r²SCAN gives Ti$_{2}$AgAl$_{3}$ in P3m1, no. 156 a unit cell volume (Z = 1) of 100.1 Å³.

PBE+D4 gives Cd2Ca2AsPCl2 in Pmm2 a volume of the unit cell of 222.5 Å³, a number of atoms in the cell of 8 and a volume per atom of 27.82 Å³.

GGA-PBEsol gives FeCoIn in P3m1, no. 156 a conventional cell volume of 81.15 Å³ and a number of atoms in the cell of 6.

r²SCAN predicts that WPdNi$_{2}$Ge$_{2}$ in P4mm, no. 99 has a cell volume (6 atoms) of 81.33 Å³.

MACE-MPA-0 (machine-learned potential) gives Cs2KVCl6 in Fm-3m a cell volume of 1295 Å³ and a number of atoms in the cell of 40.

r²SCAN gives GdPt$_{5}$B$_{2}$ in C2/m, no. 12 a unit-cell volume (32 atoms) of 482.2 Å³.

GGA-PBEsol predicts that Cd3Au3Ag2 in C2/m (remark: doubtful: two programs disagree under PBEsol) has a volume of the conventional unit cell (16 atoms) of 284.4 Å³.

r2SCAN+rVV10 predicts that Chevrel-phase SnMo$_{6}$S$_{8}$ has a unit-cell volume (hexagonal axes, Z = 3) of 831.6 Å³.